Q: What does r2SCAN meta-GGA give for ZnNi₃Ce₂Si₄ [#115]?
A: The Ce 5d projected DOS at the Fermi level (states/eV per Ce atom) is 0.40, the Ce 4f projected DOS at the Fermi level (states/eV per Ce atom) is 1.87, the Ni 3d projected DOS at the Fermi level (states/eV per Ni atom) is 0.36, the Zn 3d projected DOS at the Fermi level (states/eV per Zn atom) is 0.018 and the Si 3p projected DOS at the Fermi level (states/eV per Si atom) is 0.21.

Task: estimate the r2SCAN meta-GGA result for FeTa₃Zr₂ [#166].
Answer: Fermi-level density of states g(EF) in the presence of SOC 0.74 per eV per atom and cohesive energy with SOC 6.43 eV per atom

Task: estimate the r2SCAN meta-GGA result for ReCs₂F₆ [#225].
Answer: density of states effective mass for electrons 22 m0, effective density of states for electrons at T = 300 K 2.5e+21 cm⁻³, energy distance to the next-lowest conduction band with the same spin orientation 0.00 eV, mdh* 25 m0, effective density of states for holes at T = 300 K 3.2e+21 cm⁻³ and ΔE to next VB (same spin) 0.00 eV

Task: estimate the r²SCAN+rVV10 result for cubic YSb (100) on a rhombohedral Sb (0001) substrate.
Answer: W_sep 0.492 J/m2, smallest cross-interface atomic separation 3.23 Å and work function difference (YSb minus Sb) -0.211 eV

Q: What does r2SCAN meta-GGA give for a (011) slab of Mo₆SrSe₄S₄ [#1] (terminated by a half-occupied layer of Se over S)?
A: The WF is 5.12 eV.

Task: estimate the r2SCAN meta-GGA result for a (10-1) slab of Sc₅Se₆ [#12] (terminated by Sc₅Se₆ over Sc₅Se₆).
Answer: E_surf 0.50 J/m2

Task: estimate the r2SCAN meta-GGA result for AuFeV [#107].
Answer: d ln M/d ln V 1.19 and bulk modulus −V(∂P/∂V) 146 GPa

Task: estimate the MACE-MPA-0 (machine-learned potential) result for NbMoN [P4/nmm] (-2% biaxial strain in the (001) plane).
Answer: frequency of the lowest Γ-point optical mode (negative values denote imaginary frequencies) 99.19 cm^-1

Q: What does r2SCAN meta-GGA give for Na4PaF10 [P4/m]?
A: The E above hull is 20 meV atom⁻¹, the cohesive energy per atom is 4.56 eV per atom, the mass per unit volume is 4.25 g/cc and the formation energy E_f calculated with spin–orbit coupling (SOC) is -3.273 eV per atom.

When USrBa2O6 (perovskite type) is measured, the formation enthalpy is -3257.3 kJ/mol (298.15 K, solution calorimetry).
Task: estimate the r2SCAN meta-GGA result for USrBa₂O₆ [#225].
Answer: E above hull 74 meV atom⁻¹, cohesive energy per atom 6.11 eV per atom, mass per unit volume 6.53 g/cc and formation energy E_f calculated with spin–orbit coupling (SOC) -3.300 eV per atom

Q: What does r2SCAN meta-GGA give for HfTiCo2Ir2Ga2 [P-4m2]?
A: The Drude plasma frequency is 3.25 eV, the rms electron group velocity at EF is 4.32 ×10⁵ m/s, the ρλ is 21.6 ×10⁻¹⁶ Ω m², the min. plasma freq. is 3.19 eV, the ωp,max is 3.27 eV and the resistivity–mean free path product along the best axis is 21.6 ×10⁻¹⁶ Ω m².

Q: What does r²SCAN+rVV10 give for γ-In₂Se₃?
A: The magnetization M is 0.00 μB per atom.